[MS0] trigonal CSe2 (P-3m1) (remark: doubtful: it includes the strain energy of another functional's geometry): formation energy = 1.56 eV per atom
[LAK] antifluorite K2Te: formation energy = -1.18 eV per atom